DFT results

K2NdP2S7 (space group P21/c) by r2SCAN+rVV10 -> bulk modulus 25 GPa
VFe<sub>4</sub>AlSi<sub>2</sub> (space group R-3m) by DFT (r2SCAN) -> bulk modulus 262 GPa
YMgPt<sub>6</sub> (space group P4/mmm) by DFT (r2SCAN) -> bulk modulus 195 GPa
BiScO<sub>4</sub> (space group P4/m) by DFT (r2SCAN) -> bulk modulus 84 GPa